First-principles data

Calculations on a bromine interstitial in Ni₂Sn [P6₃/mmc] with DFT-r2SCAN (remark: for that concentration alone, with the framework broken) yield a binding energy of one added Br atom of -0.92 eV.